DFT results

formula & space group & method & result \\
\hline
Zr$_5$P$_2$Se$_4$ & R$\bar{3}$m, #166 & r2SCAN+rVV10 & conventional cell volume (hexagonal axes, 33 atoms) 686.7 Å³ \\
Ag$_3$CuTl$_4$Te$_8$ (silver copper thallium telluride) & P$\bar{4}$, #81 & r²SCAN & unit cell volume 548.4 Å³; number of atoms in the cell 16; volume per atom 34.27 Å³ \\
Co$_3$Fe intermetallic & C2/m, #12 & GGA-PBE & conventional cell volume 88.84 Å³; number of atoms in the cell 8; volume per atom 11.11 Å³ \\
Ga$_7$AlN$_5$As$_3$ & P3m1, #156 & SevenNet-0 (machine-learned potential) & unit cell volume (16 atoms) 252.7 Å³; volume per atom 15.79 Å³ \\
zincblende SiGe & - & PET-OMAD-S (machine-learned potential) & cell volume V 169.7 Å³; number of formula units Z 4; volume per atom 21.21 Å³ \\
ZrPb & I41/amd & GGA-PBEsol & cell volume V 185.0 Å³; number of formula units Z 4 \\
PtAg$_3$ intermetallic & Pm$\bar{3}$m, #221 & r²SCAN & conventional cell volume (Z = 1) 66.52 Å³ \\
Fe$_6$InSb (iron indium antimonide) & P4/mmm, #123 & GGA-PBEsol & unit cell volume 104.9 Å³; number of formula units Z 1 \\